Simulation summary

rhombohedral AgScO2 (0001) covered by trigonal Ta2C (01-11) by r²SCAN+rVV10 -> minimum interfacial distance 2.71 angstrom, interface dipole 0.67 eV
trigonal La2O3 (01-11) covered by AlB2-type YSi2 (11-20) by r²SCAN+rVV10 -> minimum interfacial distance 2.17 angstrom, interface dipole 1.13 eV
orthorhombic SrBi2Ta2O9 (100) covered by hexagonal Zr3Al3C5 (0001) by r²SCAN+rVV10 -> minimum interfacial distance 1.76 angstrom, interface dipole -1.91 eV
tetragonal CdZnTe2 (001) [zincblende (100)] covered by cubic InSb (100), lattice match 4 by r²SCAN+rVV10 -> minimum distance across the interface 2.59 angstrom
cubic BP (100) covered by antiperovskite Ti3AlN (100) by r²SCAN+rVV10 -> minimum interfacial distance 2.02 angstrom
TiSi2 (001) (Fddd) covered by cubic YB12 (111) by r²SCAN+rVV10 -> minimum interfacial distance 2.05 angstrom
cubic Ge (111) covered by hexagonal Zr5Si3 (0001) by r²SCAN+rVV10 -> minimum interfacial distance 2.60 angstrom, interface dipole -1.64 eV
Fm-3m NbN(100) on Cmce Ba2PdF6(100) by r²SCAN+rVV10 -> minimum interfacial distance 2.11 angstrom, interface dipole -1.63 eV
orthorhombic AgCu2PS4 (010) covered by orthorhombic VB (010) by r²SCAN+rVV10 -> minimum interfacial distance 1.97 angstrom, interface dipole -1.31 eV
cubic GaAs (110) covered by fcc Au (110) by r²SCAN+rVV10 -> minimum interfacial distance 2.49 angstrom, interface dipole 0.419 eV
cubic LaB6 (111) covered by cubic YB12 (111) by r²SCAN+rVV10 -> minimum interfacial distance 1.69 angstrom
tetragonal Ba3TiS5 (001) covered by cubic AlP (100) by r²SCAN+rVV10 -> minimum interfacial distance 2.25 angstrom